Computed values

HSE06 gives AgAlGaS3Br (space group Cm) (1 + 1 superlattice) a me* of 0.25 m_e.
r2SCAN+D3(BJ) gives CsRbAu2H6 (space group I-4m2) (remark: doubtful) a me* of 0.43 m_e.
r²SCAN predicts that Ruddlesden-Popper barium orthostannate has a me* of 0.39 m_e.
r2SCAN+U predicts that MgMn2F6 (space group R-3) has a me* of 0.59 m_e.
r2SCAN+rVV10 predicts that HfGeSe4 (space group Cmc2_1) has a me* of 0.49 m_e.
r2SCAN+rVV10 gives NaTlCa2Cl8 (space group P2/m) a me* of 1.40 m_e.
r2SCAN+rVV10 gives C16H21NO2 (space group P2_1) a me* of 3.90 m_e.
r²SCAN predicts that Li2LaPrO2Se2 (space group P4mm) has a me* of 0.53 m_e.
r2SCAN+rVV10 predicts that HgU2I6 (space group P-31m) has a me* of 4.60 m_e.
r2SCAN+U predicts that Li5NiSi2O8 (space group C2) has a me* of 13.00 m_e.
PBEsol predicts that MgAg2HfSe4 (space group I-4) has a me* of 0.37 m_e.
AM05 predicts that Sn2SiSe2S2 (space group Cm) (remark: doubtful: the cells may differ in a second way, such as a distortion that only some of them made, so their differences needn't come from the stated change) has a me* of 0.52 m_e.